DFT results

| formula | symmetry | functional | remark | result |
|---|---|---|---|---|
| Cu2Sn7Sr3 | No. 65 | r²SCAN | - | energy above hull 46 meV/atom; cohesive energy 3.42 eV/atom; states at Fermi level 0.36 per eV per atom; unenhanced Sommerfeld coefficient 10.2 mJ/(mol K²); density 6.36 g/cm³; formation energy with spin-orbit coupling -0.416 eV/atom |
| Ti2PdSi2 | C2/m | r²SCAN | - | energy above hull 76 meV/atom; cohesive energy 5.32 eV/atom; states at Fermi level 0.55 per eV per atom; unenhanced Sommerfeld coefficient 6.50 mJ/(mol K²); density 5.71 g/cm³ |
| As2Ba4I | No. 166 | r2SCAN+rVV10 | - | energy above hull 41 meV/atom; cohesive energy 3.81 eV/atom; states at Fermi level 0.24 per eV per atom; unenhanced Sommerfeld coefficient 3.92 mJ/(mol K²); density 4.24 g/cm³; formation energy with spin-orbit coupling -1.457 eV/atom |
| AgIn2SbTe2 | No. 119 | r2SCAN, harmonic, at constant volume | - | harmonic heat capacity at 298 K by r2SCAN 145.8 J/(mol K) |
| AgMgAsO4 | I-4 | r²SCAN | - | vibrational entropy (50 K) 23.8 J/(mol K); vibrational entropy (100 K) 58.8 J/(mol K); vibrational entropy (200 K) 118.3 J/(mol K); vibrational entropy (298 K) 165.9 J/(mol K); vibrational entropy (600 K) 268.8 J/(mol K); vibrational entropy (1000 K) 352.8 J/(mol K) |
| AgCo2Sc5 | No. 140 | r²SCAN | - | energy above hull 59 meV/atom; cohesive energy 4.24 eV/atom; states at Fermi level 0.84 per eV per atom; unenhanced Sommerfeld coefficient 15.76 mJ/(mol K²); density 4.89 g/cm³ |
| La6Pd2Sn | Immm | r²SCAN | - | energy above hull 63 meV/atom; cohesive energy 4.47 eV/atom; states at Fermi level 0.93 per eV per atom; unenhanced Sommerfeld coefficient 19.80 mJ/(mol K²); density 6.83 g/cm³; formation energy with spin-orbit coupling -0.577 eV/atom |
| cesium hexachlororhenate(IV) (Cs2ReCl6) | No. 225 | r2SCAN+rVV10 | - | isochoric heat capacity (50 K) 92.7 J/(mol K); isochoric heat capacity (100 K) 153.9 J/(mol K); isochoric heat capacity (200 K) 198.9 J/(mol K); isochoric heat capacity (298 K) 211.5 J/(mol K); isochoric heat capacity (600 K) 221.4 J/(mol K); isochoric heat capacity (1000 K) 223.2 J/(mol K) |
| amorphous Ge31Sb16As11Se42 | - | r2SCAN+rVV10 | a learned potential made the glass | vibrational entropy at 300 K 4.91 k_B per atom; zero-point energy 25.9 meV/atom |
| Nb6NiIr | Pm-3 | r²SCAN | - | energy above hull 30 meV/atom; cohesive energy 6.57 eV/atom; states at Fermi level 0.72 per eV per atom; unenhanced Sommerfeld coefficient 13.52 mJ/(mol K²); density 10.05 g/cm³; formation energy with spin-orbit coupling -0.283 eV/atom |
| Cu3NiPt2 | No. 156 | PBEsol+DMFT | - | electronic heat capacity coefficient γ 20.892 mJ/(mol K²) |
| MnRh3Zr4 | No. 123 | r²SCAN | - | energy above hull 64 meV/atom; cohesive energy 5.91 eV/atom; states at Fermi level 0.72 per eV per atom; unenhanced Sommerfeld coefficient 13.52 mJ/(mol K²); density 8.45 g/cm³ |
| amorphous 43.4In2O3·26.4WO3·11.6Al2O3·18.6SiO2 | - | r2SCAN+rVV10 | a learned potential made the glass | vibrational entropy at 300 K 2.43 k_B per atom; zero-point energy 73.6 meV/atom |
| Hf3N4Nb | No. 25 | PBEsol+DMFT | - | electronic heat capacity coefficient γ 12.496 mJ/(mol K²) |
| Co2FeMn | No. 123 | r²SCAN | - | energy above hull 15 meV/atom; cohesive energy 4.54 eV/atom; states at Fermi level 0.32 per eV per atom; unenhanced Sommerfeld coefficient 3.04 mJ/(mol K²); density 8.27 g/cm³ |
| Fe2Sc2Zr3 | No. 12 | r²SCAN | - | vibrational entropy (50 K) 21.0 J/(mol K); vibrational entropy (100 K) 79.1 J/(mol K); vibrational entropy (200 K) 175.0 J/(mol K); vibrational entropy (298 K) 240.1 J/(mol K); vibrational entropy (600 K) 358.4 J/(mol K); vibrational entropy (1000 K) 447.3 J/(mol K) |